Computed values

Compound & Symmetry & Theory & Result \\
\hline
C$_{2}$TaZr$_{3}$ & C2/m, #12 & DFT (PBEsol) & conventional cell volume (Z = 4) 380.5 Å³ \\
AuNiSn$_{2}$ & Pmmn, #59 & DFT (PBEsol) & conventional cell volume 156.7 Å³; number of formula units Z 2; volume per atom 19.59 Å³ \\
Ga5AlP3As3 & P3m1 & r2SCAN+D3(BJ) & conventional cell volume (12 atoms) 254.7 Å³ \\
Ag$_{2}$AlCa$_{6}$ & Immm, #71 & DFT (r2SCAN) & conventional cell volume (36 atoms) 1119 Å³; volume per atom 31.08 Å³ \\
CoFeNi$_{5}$Pd$_{4}$ & Cm, #8 & DFT (r2SCAN) & conventional cell volume 273.2 Å³; number of atoms in the cell 22 \\
Ir$_{4}$MgNiZn$_{2}$ & Pmm2, #25 & DFT (r2SCAN) & conventional cell volume 110.4 Å³; number of atoms in the cell 8 \\
delta-GaSe & P63mc & r2SCAN+D3(BJ) & conventional cell volume 391.6 Å³; number of formula units Z 8; volume per atom 24.47 Å³ \\
Si$_{5}$Sn & P3m1, #156 & DFT (LDA) & conventional cell volume 131.8 Å³; number of atoms in the cell 6 \\
B2 AlCo & Pm$\bar{3}$m, #221 & DFT (PBEsol) & conventional cell volume (2 atoms) 22.49 Å³ \\
Ag$_{3}$Al$_{4}$Au$_{3}$La$_{2}$ & Amm2, #38 & DFT (PBE) & conventional cell volume (Z = 2) 488.1 Å³ \\
Cr$_{2}$F$_{15}$Lu$_{3}$ & R$\bar{3}$m, #166 & r2SCAN+U & conventional cell volume (hexagonal axes) 1018 Å³; number of formula units Z 3 \\
C$_{7}$H$_{5}$P & Pc, #7 & HSE06+D3 & conventional cell volume 323.0 Å³; number of atoms in the cell 26 \\